Calculated properties

compound, space group, functional, result
InGa₄P₃As₂, "R3m, no. 160", PBEsol, conventional cell volume (hexagonal axes) 664.3 Å³; number of formula units Z 3
IrRhPt₄Al₄, "C2/m, no. 12", r²SCAN, conventional cell volume 301.4 Å³; number of formula units Z 2; volume per atom 15.07 Å³